Compound  Space group  Case  Functional  Remark  Result  measured
3C-SiC  F-43m  Ru on Si's site  r2SCAN with HSE06 band edges  -  unpaired-spin count for q = +2 2; unpaired-spin count for q = +1 1; unpaired-spin count for q = 0 0.00  -
tetragonal Sr<sub>4</sub>Bi<sub>2</sub>S  #139  -  r2SCAN+rVV10  -  conduction-band effective mass 0.12 m0  -
cubic Ba<sub>8</sub>CaB<sub>6</sub>N<sub>12</sub>  #221  -  r2SCAN  has imaginary modes  largest imaginary phonon frequency -15 cm-1; max. phonon frequency 1758 cm-1; highest Γ-point LO phonon wavenumber 1739 cm-1  -
hexagonal Y<sub>2</sub>RhSi<sub>3</sub>  #194  -  r2SCAN  -  V<sub>zz</sub> at the Rh nucleus 10.7 ×10²¹ V/m²; asymmetry parameter η of the Rh EFG tensor 0.00; V<sub>zz</sub> at the Si nucleus -2.01 ×10²¹ V/m²; asymmetry parameter η of the Si EFG tensor 0.39  -
rhombohedral Sr<sub>2</sub>CuO<sub>2</sub>Br  #166  at 600 K  r2SCAN  -  lattice contribution to the thermal conductivity 2.4 W/m·K; k<sub>L</sub> (no isotope scattering) 2.4 W/m·K; phonon thermal conductivity κ<sub>ph</sub> in grains of size 100 nm 2.0 W/m·K; thermal diffusivity α (lattice only) 1.3 mm²/s; volumetric heat capacity at constant volume 1.79 MJ/(m³ K); anharmonic linewidth/frequency (heat-capacity-weighted, %) 3.8  -
1T-TiS<sub>2</sub>  -  -  r2SCAN+rVV10  -  Debye temperature from the mean phonon frequency 450 K; largest phonon band gap 0 cm-1  Debye temperature 234 K (powder, calorimetric, from T^3 term, counting one atom per formula unit, low-temperature heat capacity)
monoclinic RbKNa<sub>2</sub>Br<sub>4</sub>  #10  -  r2SCAN+rVV10  -  mean Bader basin volume V<sub>Bader</sub> of Rb 27.7 Å³; mean Bader basin volume V<sub>Bader</sub> of K 21.9 Å³; mean Bader basin volume V<sub>Bader</sub> of Na 10.0 Å³; mean Bader basin volume V<sub>Bader</sub> of Br 45.0 Å³  -
Ba2ThF8  I4/mmm  -  HSE06  -  calculated smallest direct gap 8.83 eV; calculated electronic band gap E<sub>g</sub> with SOC included 8.79 eV; calculated smallest same-k valence-to-conduction gap with SOC 8.82 eV  -
tetragonal perovskite BaTiO<sub>3</sub>  -  -  revPBE+D3  -  lattice constant a 3.975 Å; length of lattice vector c 4.094 Å  a = 4.01 Å
monoclinic Ge<sub>2</sub>SiAs<sub>3</sub>  #12  -  r2SCAN+rVV10  -  average on-site harmonic force constant for germanium 195 N/m; average on-site harmonic force constant for silicon 209 N/m; average on-site harmonic force constant for arsenic 155 N/m  -
Mn5Fe2Pt3  P4/mmm  on the lattice of Mn5Fe2Ni3  HSE06  -  D(E) averaged from about 0.2 eV below to about 0.2 eV above E<sub>F</sub> 0.252 states/eV per atom; near-E<sub>F</sub> spin polarization 91.63 %; maximum local spin moment 4.073 μ_B  -
tetragonal FeAlGe  #107  -  r2SCAN  -  intermediate principal plasma energy normalized to the largest 1; solar absorptance of a flat surface 51 %; visible light transmittance of a film 200 nm thick 0.00 %; quasi-static Q<sub>LSPR</sub> (−ε<sub>1</sub>/ε<sub>2</sub>) at 555 nm 0.00; optical reflectance for 555 nm light 51 %; difference in %R between polarizations (λ = 555 nm) 2 points  -
tetragonal Cu<sub>2</sub>NiInS<sub>4</sub>  #121  -  r2SCAN  -  V<sub>zz</sub> at the S nucleus 4.15 ×10²¹ V/m²; asymmetry parameter η of the S EFG tensor 0.87; magnitude of e²qQ/h at the S site 6.96 MHz; highest S NQR frequency 3.89 MHz  -
tetragonal PbLa<sub>10</sub>S<sub>16</sub>(121)  #81  -  r2SCAN  -  E<sub>surf</sub> 0.68 J/m²  -
tetragonal Pd<sub>15</sub>CuZn<sub>4</sub>  #123  -  r2SCAN  -  ε<sub>2</sub> at 3 eV excluding the intraband (Drude) term 9.1; ε<sub>2</sub> at 5 eV excluding the intraband (Drude) term 5.7  -
In<sub>2</sub>O<sub>3</sub>-Ga<sub>2</sub>O<sub>3</sub> glass (43 mol% Ga<sub>2</sub>O<sub>3</sub>, balance In<sub>2</sub>O<sub>3</sub>)  -  -  r2SCAN+rVV10  a learned potential made the glass; this method failed its lab check; its conductivities tend to be low  κ<sub>AF</sub>(600 K) 0.902 W/m·K  -